orthorhombic ReScSi (Pnma) by DFT (r2SCAN) -> E_surf for the lowest-energy termination of the most easily formed face 1.75 J/m^2
tetragonal Ac₆BaSb₄SeTe₂ (I4/mmm) by r2SCAN+rVV10 -> E_surf for the lowest-energy termination of the most easily formed face 0.47 J/m^2, work function ϕ of the energetically favoured termination of the easiest-to-form crystal face 1.51 eV